formula & symmetry & case & theory & remark & result \\
\hline
FeS$_{6}$F$_{2}$ & P$\bar{1}$, No. 2 & without spin polarization & LDA & doubtful: it includes the strain energy of another functional's geometry & ΔE relative to the FM-initialized calculation 616.9 meV per Fe atom \\
LaPu2I6 & C2/m & - & r2SCAN+rVV10 & - & La 5d PDOS per atom integrated over occupied states 2.0; La 4f PDOS per atom integrated over occupied states 0.2; La 4f-band center vs. E$_{F}$ (occupied states) -3.00 eV; Pu 6d PDOS per atom integrated over occupied states 2.0; Pu 5f PDOS per atom integrated over occupied states 5.6; Pu 5f-band center vs. E$_{F}$ (occupied states) -0.95 eV \\